Simulation summary

formula, symmetry, case, functional, remark, result
tetragonal Sn(100) on an orthorhombic BaSiN2(010) substrate, -, -, r2SCAN+rVV10 with HSE06 band edges, this method failed a lab check: a barrier's change between two metals on one substrate, electron barrier 3.67 eV; hole barrier 0.466 eV
BaMgMo2O8, P-3m1, -, r²SCAN, -, bulk modulus 61 GPa
Ca4BiI5, No. 12, -, r2SCAN+rVV10, -, electron effective mass 0.47 m_e
Ba2AgSe3, No. 63, -, r2SCAN+rVV10, -, reflectance (450 nm) 18 %; reflectance (550 nm) 12 %; reflectance (633 nm) 8 %; reflectance (650 nm) 8 %
CsMg4PAs2, No. 123, -, vdW-DF3-opt1, -, volume 25.6 Å³/atom
Sr2Mg3, No. 43, -, r²SCAN, -, plasma frequency 3.27 eV; rms Fermi velocity 4.35 ×10⁵ m/s; resistivity times mean free path 21.9 ×10⁻¹⁶ Ω m²; lowest plasma frequency 2.71 eV; highest plasma frequency 3.59 eV; resistivity times mean free path along best axis 18.8 ×10⁻¹⁶ Ω m²
AuGeSiP3, Cm, -, r²SCAN, -, vibrational free energy (50 K) 46 meV/atom; vibrational free energy (100 K) 42 meV/atom; vibrational free energy (200 K) 27 meV/atom; vibrational free energy (298 K) 3 meV/atom; vibrational free energy (600 K) -112 meV/atom; vibrational free energy (1000 K) -322 meV/atom
Cd3HgZn2Te6, P3m1, at 1.5 GPa, HSE, -, volume 32.1 Å³/atom
Ba3B2N4, P212121, -, HSE, -, magnetic moment 0.00 μB/atom
Sr4BiNTe, No. 107, (110) slab, r2SCAN+rVV10, -, surface energy 0.71 J/m2
Ba4HfTi3O12, No. 107, -, HSE, -, formation energy -3.28 eV/atom
CuIr5S8, No. 216, -, r²SCAN, -, reflectance (450 nm) 40 %; reflectance (550 nm) 33 %; reflectance (633 nm) 35 %; reflectance (650 nm) 35 %
V2CuAl, No. 123, -, GGA-PBEsol, -, formation energy -0.14 eV/atom
monoclinic Gd2W3O12, -, -, r²SCAN, -, mean Bader basin volume (Gd) 14.2 Å³; mean Bader basin volume (W) 10.0 Å³; mean Bader basin volume (O) 14.6 Å³
Ba3Sn2VO9, C2/m, -, r2SCAN+U, -, energy above hull 60 meV/atom; density 6.91 g/cm³; formation energy with spin-orbit coupling -2.644 eV/atom
Ru-1212 (Sr2GdCu2RuO8), No. 123, -, r2SCAN+U, -, magnetic moment 0.00 μB/atom